DFT results

Task: estimate the r2SCAN+rVV10 result for K3Se6UY2 in C2/m.
Answer: energy above hull 4 meV/atom, cohesive energy 4.72 eV/atom, density 4.77 g/cm³ and formation energy with spin-orbit coupling -1.901 eV/atom

Task: estimate the MS-B86bl result for Bi2Ni3Te2 in C2/m.
Answer: theoretical band gap 0.00 eV

Q: What does r2SCAN give for inverse spinel CuGa2O4 in Imma?
A: The mean Bader basin volume (Cu) is 8.6 Å³, the mean Bader basin volume (Ga) is 7.9 Å³ and the mean Bader basin volume (O) is 11.8 Å³.

Task: estimate the r2SCAN result for Mn2Ni3Pt2 in C2/m.
Answer: volume 12.9 Å³ per atom

Task: estimate the r2SCAN result for PdTa3 in Cmmm.
Answer: lattice constant a 3.470 Å, lattice constant b 4.444 Å, lattice constant c 8.866 Å, density 15.77 g/cm³ and mean distance to the nearest neighbour 2.767 Å

Q: What does r2SCAN give for N4OY5 in Immm?
A: The elastic constant (C44) is 119 GPa, the elastic constant (C55) is 125 GPa and the elastic constant (C66) is 122 GPa.

Task: estimate the r2SCAN result for Cu2MgSrZn in Imm2.
Answer: field gradient Vzz (Sr) 1.74 ×10²¹ V/m², field gradient's asymmetry (Sr) 0.43, quadrupole coupling size (Sr) 12.9 MHz, highest NQR line (Sr) 2.11 MHz, field gradient Vzz (Mg) -0.29 ×10²¹ V/m² and field gradient's asymmetry (Mg) 0.17

Task: estimate the r2SCAN result for Ge2Nb in I4/mmm.
Answer: colour CIELAB (L*) 78, colour CIELAB (a*) 0.00, colour CIELAB (b*) -3 and colour CIELAB (C*) 3

Task: estimate the r2SCANh result for Sn24Ge7O37(SO3) in P1.
Answer: theoretical band gap with spin-orbit coupling 2.62 eV, density 5.53 g/cm³ and energy above competing phases 153 meV/atom

Q: What does r2SCAN give for Mn3Co8Si5 in Pm-3m?
A: The shear modulus is 128 GPa, the Young's modulus is 325 GPa, the Poisson ratio is 0.27, the density is 7.46 g/cm³, the hydrostatic bulk modulus is 238 GPa and the universal anisotropy index is 0.46.

Q: What does HSE06 give for S 2p3/2 in Ir2S3 in Pbcn?
A: The binding energy from the valence band top is 161.91 eV.

Q: What does r2SCAN give for Cr3N2 in I4/mmm?
A: The theoretical band gap is 0.00 eV.

Task: estimate the r2SCAN result for O12Ru3Sr4 in Pmn21.
Answer: states at the Fermi level per eV per atom of its element (Sr 4d) 0.040, states at the Fermi level per eV per atom of its element (Ru 4d) 0.73 and states at the Fermi level per eV per atom of its element (O 2p) 0.24

Q: What does r2SCAN+rVV10 give for rock-salt LaBi(100) on a tetragonal SnO2(100) substrate, coincidence cell 2?
A: The shortest distance across is 2.25 Å and the interface dipole is -2.31 eV.

Q: What does r2SCAN give for Hf6FeGe2 in P-62m?
A: The mean field temperature is 382 K, the Curie Weiss temperature is 382 K and the magnon bandwidth is 159 meV.

Task: estimate the r2SCAN result for Al5La2Rh3 in Ibam.
Answer: plasma frequency 2.34 eV, rms Fermi velocity 2.65 ×10⁵ m/s, resistivity times mean free path 26.0 ×10⁻¹⁶ Ω m², lowest plasma frequency 1.97 eV, highest plasma frequency 2.55 eV and resistivity times mean free path along best axis 21.7 ×10⁻¹⁶ Ω m²